Crystal & Symmetry & Theory & Theoretical density [g/cm³] & Cohesive energy [eV/atom] & DOS at the Fermi level [per eV per atom] \\
\hline
WBAs & Cmcm, no. 63 & r²SCAN & 10.66 & 5.68 & 0.307 \\